{"compound": "In3Te4Br", "space_group": "Cm", "method": "AMSET (on r2SCAN's bands)", "mobility of electrons in the cell [cm²/(V s)]": 117.3, "mobility of holes in the cell [cm²/(V s)]": 12.3}